{"compound": "InGaAsP", "space_group": "R3m", "method": "r2SCAN+rVV10", "phononic thermal conductivity κph parallel to the crystallographic a axis at room temperature from the BTE at the r2SCAN level [W/(m K)]": 22.57, "κL along b at room temperature (r2SCAN, phonon BTE) [W/(m K)]": 22.57, "c-axis κ_lat at room temperature from first-principles Boltzmann transport (r²SCAN) [W/(m K)]": 20.34, "mean free path above which phonons carry half of the heat at room temperature (Boltzmann transport, r²SCAN) [nm]": 238.6, "isotropic average of the lattice thermal conductivity tensor at room temperature without isotopic disorder (phonon Boltzmann equation, r2SCAN meta-GGA) [W/(m K)]": 22.01, "fractional four-phonon contribution to the inverse lifetime of heat-carrying phonons at room temperature from Boltzmann transport theory at the r2SCAN level [%]": 14.0}
{"compound": "ZnBeGe₂N₄", "space_group": "I4̄", "method": "r2SCAN", "phononic thermal conductivity κph parallel to the crystallographic a axis at room temperature from the BTE at the r2SCAN level [W/(m K)]": 47.36, "κL along b at room temperature (r2SCAN, phonon BTE) [W/(m K)]": 47.36, "c-axis κ_lat at room temperature from first-principles Boltzmann transport (r²SCAN) [W/(m K)]": 57.80, "mean free path above which phonons carry half of the heat at room temperature (Boltzmann transport, r²SCAN) [nm]": 203.6, "isotropic average of the lattice thermal conductivity tensor at room temperature without isotopic disorder (phonon Boltzmann equation, r2SCAN meta-GGA) [W/(m K)]": 60.02, "fractional four-phonon contribution to the inverse lifetime of heat-carrying phonons at room temperature from Boltzmann transport theory at the r2SCAN level [%]": 2.2}
{"compound": "Ca₅Bi₆O₈Cl₁₂", "space_group": "Immm", "method": "r2SCAN", "phononic thermal conductivity κph parallel to the crystallographic a axis at room temperature from the BTE at the r2SCAN level [W/(m K)]": 1.92, "κL along b at room temperature (r2SCAN, phonon BTE) [W/(m K)]": 1.30, "c-axis κ_lat at room temperature from first-principles Boltzmann transport (r²SCAN) [W/(m K)]": 0.52, "mean free path above which phonons carry half of the heat at room temperature (Boltzmann transport, r²SCAN) [nm]": 5.8, "isotropic average of the lattice thermal conductivity tensor at room temperature without isotopic disorder (phonon Boltzmann equation, r2SCAN meta-GGA) [W/(m K)]": 1.26, "fractional four-phonon contribution to the inverse lifetime of heat-carrying phonons at room temperature from Boltzmann transport theory at the r2SCAN level [%]": 19.4}
{"compound": "Al₂S₃", "space_group": "I4₁/amd", "method": "r2SCAN", "phononic thermal conductivity κph parallel to the crystallographic a axis at room temperature from the BTE at the r2SCAN level [W/(m K)]": 6.16, "κL along b at room temperature (r2SCAN, phonon BTE) [W/(m K)]": 6.16, "c-axis κ_lat at room temperature from first-principles Boltzmann transport (r²SCAN) [W/(m K)]": 5.82, "mean free path above which phonons carry half of the heat at room temperature (Boltzmann transport, r²SCAN) [nm]": 70.0, "isotropic average of the lattice thermal conductivity tensor at room temperature without isotopic disorder (phonon Boltzmann equation, r2SCAN meta-GGA) [W/(m K)]": 6.06, "fractional four-phonon contribution to the inverse lifetime of heat-carrying phonons at room temperature from Boltzmann transport theory at the r2SCAN level [%]": 3.5}